First-principles data

Na2NiP2 (space group Cmcm) was studied in DFT-r2SCAN, where its total magnetic moment equals 0.00 μB per formula unit.

Li2Au4In3 (space group C2/m) was studied in DFT-r2SCAN, where its total magnetic moment equals 0.00 μB/formula unit.